Calculated properties

PdZrCl₆ (space group P-1, triclinic)
functional: HSE06+D3
conventional cell volume (Z = 1): 195.6 Å³
volume per atom: 24.45 Å³

AlB2-type YB₂ (space group P6/mmm, hexagonal)
functional: PBEsol
unit cell volume: 35.40 Å³
number of formula units Z: 1

BiSe (space group F-43m, cubic)
functional: PBE+D3(BJ)
unit cell volume (Z = 4): 301.6 Å³
volume per atom: 37.70 Å³

Nb₂Zn₅Ga (space group I4/mmm, tetragonal)
functional: r2SCAN
volume of the unit cell (16 atoms): 238.2 Å³

CdMgS₂ (space group P3m1, trigonal)
functional: PBEsol
unit cell volume: 94.76 Å³
number of formula units Z: 1

InAl3O6 (space group R3)
functional: r2SCAN
cell volume (hexagonal axes): 282.7 Å³
number of formula units Z: 3

Cs₃H₂F (space group P-3m1, trigonal)
functional: PET-MAD-S 1.6 (machine-learned potential)
unit-cell volume: 180.9 Å³
number of atoms in the cell: 6

Rb₂Ca₂Cl₅Br (space group Cmmm, orthorhombic)
functional: rev-vdW-DF2
unit cell volume: 634.0 Å³
number of formula units Z: 2

Zr₂FeRh (space group Fm-3m, cubic)
functional: r2SCAN
unit cell volume (Z = 4): 274.7 Å³

AlB₂N₂P (space group Imm2, orthorhombic)
functional: PET-OMAD-S (machine-learned potential)
unit-cell volume: 155.1 Å³
number of formula units Z: 2

DyIr₃Be₂ (space group P6/mmm, hexagonal)
functional: r2SCAN
cell volume: 85.98 Å³
number of atoms in the cell: 6

Ta₂W₂CN (space group P2/m, monoclinic)
functional: PBEsol
unit cell volume: 76.80 Å³
number of formula units Z: 1